According to PET-MAD-S 1.6 (machine-learned potential), MgZn2SSe2 in P3m1 has a conventional cell volume of 136.4 Å³ and a number of atoms in the cell of 6.
According to r²SCAN, VSi2 in I4/mmm has a conventional cell volume (Z = 2) of 76.08 Å³.
At the r2SCAN+D3 level, rock-salt HfC in Fm3̄m shows a conventional cell volume (8 atoms) of 99.04 Å³.
At the r2SCAN+rVV10 level, KAl₅O₂N₄ in I4̄m2 shows a conventional cell volume of 269.0 Å³, a number of formula units Z of 2 and a volume per atom of 11.21 Å³.
At the r²SCAN level, CaPd₂Ge in Pnma shows a conventional cell volume of 295.0 Å³ and a number of formula units Z of 4.
According to r²SCAN, Ca₂InGa₇ in P4̄m2 has a conventional cell volume of 208.7 Å³, a number of atoms in the cell of 10 and a volume per atom of 20.87 Å³.
According to r2SCAN+rVV10, Sr3PuTe4 in P4/mmm has a conventional cell volume of 285.4 Å³ and a number of formula units Z of 1.
According to GGA-PBEsol, SrPtIn in P6̄2m has a conventional cell volume of 213.4 Å³, a number of atoms in the cell of 9 and a volume per atom of 23.71 Å³.
At the HISS level, Rh2Pt7 in Fmmm shows a conventional cell volume (36 atoms) of 528.5 Å³ and a volume per atom of 14.68 Å³.
At the r²SCAN level, BaGe3 in I4/mmm shows a conventional cell volume of 784.3 Å³, a number of atoms in the cell of 32 and a volume per atom of 24.51 Å³.
At the r²SCAN level, LaPd₆Si₃ in Pnma shows a conventional cell volume of 653.2 Å³ and a number of formula units Z of 4.
At the optB88-vdW level, TiCu₃ in Pm3̄m shows a conventional cell volume of 53.17 Å³ and a number of atoms in the cell of 4.
At the GGA-PBE level, NbSi₄C₅ in P3m1 shows a conventional cell volume of 112.9 Å³, a number of atoms in the cell of 10 and a volume per atom of 11.29 Å³.
According to r²SCAN, Rb₁₀SrSn₁₂ in I4̄3m has a conventional cell volume of 1932 Å³, a number of atoms in the cell of 46 and a volume per atom of 41.99 Å³.
At the GGA-PBE level, θ-TaN shows a conventional cell volume of 21.62 Å³ and a number of atoms in the cell of 2.
At the r²SCAN level, Lu₈Y₇TiO₁₈(O₂)₇ in P1 shows a conventional cell volume (Z = 1) of 589.9 Å³ and a volume per atom of 12.29 Å³.